Calculated properties

Mg4Cd3O7 (R-3m) by SevenNet-l3i5 (machine-learned potential) => cell volume (hexagonal axes) 474.8 Å³, number of formula units Z 3
N1 Ti1 by r²SCAN+D3(BJ) => cell volume 74.84 Å³, number of atoms in the cell 8
In3 Nb2 Ti4 (C2/m) by r2SCAN => cell volume 339.7 Å³, number of formula units Z 2
Mg1 O4 Ti2 (P2₁) by r²SCAN+U => cell volume (Z = 2) 153.4 Å³, volume per atom 10.96 Å³
O4 Sr2 Ta1 (I4/mmm) by MACE-MPA-0 (machine-learned potential) => cell volume 207.2 Å³, number of atoms in the cell 14
C4 Ta1 Ti3 (Pm-3m) by PBEsol => cell volume 81.86 Å³, number of atoms in the cell 8
Al1 N8 Y7 (Cm) by r2SCAN => cell volume 523.3 Å³, number of atoms in the cell 32
Si2TeS (Cc) by r²SCAN+rVV10 => cell volume 838.1 Å³, number of atoms in the cell 32
Li2 Mn3 O10 Si3 (C2/c) by r²SCANh => cell volume 797.8 Å³, number of formula units Z 4
F3 Sn1 Tl1 (Pc) by r²SCAN+rVV10 => cell volume 187.5 Å³, number of atoms in the cell 10, volume per atom 18.75 Å³
C1 N1 Nb1 Ta1 (P3m1) by revPBE => cell volume (4 atoms) 55.45 Å³, volume per atom 13.86 Å³
Co2 Ge1 Si1 (P2₁/c) by WC => cell volume 195.1 Å³, number of atoms in the cell 16
Ag2 F6 Ga1 Hg1 (C2/m) by PET-MAD-S 1.6 (machine-learned potential) => cell volume (20 atoms) 266.9 Å³, volume per atom 13.35 Å³
F6 Pt1 Sc1 (P-1) by r2SCAN => cell volume (8 atoms) 110.7 Å³
Ba1 C5 Ga4 (P2₁/m) by r²SCAN+rVV10 => cell volume 1281 Å³, number of formula units Z 8
Cu1 Te2 Zn1 (I-42d) by r²SCAN+rVV10 => cell volume (Z = 4) 419.2 Å³, volume per atom 26.20 Å³
C1 Ge1 Pb2 (P3m1) by PBEsol => cell volume 196.0 Å³, number of formula units Z 2
In2 S1 (R-3m) by HISS => cell volume (hexagonal axes, 18 atoms) 447.4 Å³
Ba5 Bi6 O18 (P321) by r2SCAN => cell volume (29 atoms) 477.9 Å³
K8OBr6 (Fm-3m) by r2SCAN => cell volume 2226 Å³, number of atoms in the cell 60
Ba2 Pb1 Ru1 S6 (P4/mmm) by MACE-MPA-0 (machine-learned potential) => cell volume (Z = 1) 258.8 Å³
Cd2 Mg1 Te4 Zn1 (Pmm2) by r2SCAN => cell volume 265.0 Å³, number of formula units Z 1
Ba2 Bi1 O6 Sc1 (P4/mmm) by RPBE => cell volume 162.0 Å³, number of atoms in the cell 10, volume per atom 16.20 Å³
O8 Sc1 V2 Y1 (I-4m2) by LDA => cell volume (24 atoms) 287.9 Å³